r2SCAN+rVV10 gives monoclinic arsenic trioxide (space group Cc) a unit-cell volume (Z = 4) of 317.2 Å³. r2SCAN meta-GGA predicts that hexagonal S1 Zr2 (space group P6_3/mmc) has a unit-cell volume (6 atoms) of 122.6 Å³ and a volume per atom of 20.44 Å³.